First-principles data

Crystal; System; Theory; Remark; Result
amorphous Si2N2O; interstitial K, mean over sites, Fermi level at the valence band's top, against bcc K; r2SCAN; "the same calculation in HSE06 failed its lab check in oxides; a learned potential made the glass"; "defect formation enthalpy in charge state +1 -3.14 eV; defect formation enthalpy in charge state 0 -0.29 eV"
a-O0.6364Zr0.1818Al0.1818; Co_i center, averaged over sites, Fermi level at the valence band maximum, referenced to fcc Co; r2SCAN; "the same calculation in HSE06 failed its lab check; a learned potential made the glass"; "defect formation enthalpy in charge state +4 -3.17 eV; defect formation enthalpy in charge state +3 -3.47 eV; defect formation enthalpy in charge state +2 -2.69 eV; defect formation enthalpy in charge state +1 -0.37 eV; defect formation enthalpy in charge state 0 2.99 eV"